First-principles data

[HSE06 hybrid DFT] Cs₃Sc₂NpTe₆ [C2/m]: calculated band-gap energy = 1.56 eV
[r2SCAN meta-GGA] FeNi₂ [Immm]: logarithmic volume derivative of the magnetic moment = 0.55, bulk modulus under hydrostatic loading = 202 GPa
[r²SCAN+rVV10] MgRhF6 [C2/m]: mean Bader atomic volume of magnesium = 4.6 Å^3, mean Bader atomic volume of rhodium = 10.5 Å^3, mean Bader atomic volume of fluorine = 13.5 Å^3
[r2SCAN meta-GGA] Zr5InPb3 [P63/mcm] (remark: without LO-TO splitting): highest optical phonon frequency at Γ = 230 1/cm
[DD-RSH-CAM] gurimite (Ba₃V₂O₈), point defect v_O, site 6c at 0 0 0.33 (remark: further charges may be stable): transition level ε(+2/+1) measured from the VBM = 3.82 eV, transition level ε(+2/+1) measured down from the CBM = 3.40 eV, transition level ε(+1/0) measured from the VBM = 4.79 eV, transition level ε(+1/0) measured down from the CBM = 2.43 eV
[r2SCAN meta-GGA] MnRh₄Al₃ [I4/mmm]: mean Bader atomic volume of manganese = 9.9 Å^3, mean Bader atomic volume of rhodium = 20.3 Å^3, mean Bader atomic volume of aluminum = 5.3 Å^3
[r2SCAN meta-GGA] phe-BeP₂N₄: electron Fröhlich parameter α_e = 1.27, polaron binding energy for electrons = 169 meV, hole Fröhlich coupling constant = 1.28, stabilisation energy of the hole polaron = 171 meV, mean energy of the longitudinal polar phonons = 131 meV
[r²SCAN shifted to the HSE06 gap] Pb2TiF8 [C2/m]: b-axis refractive index at 589 nm = 1.71, refractive index approximately perpendicular to (001) at a wavelength of 589 nm = 1.74, index of refraction at 8° to the a-axis for a wavelength of 589 nm = 1.75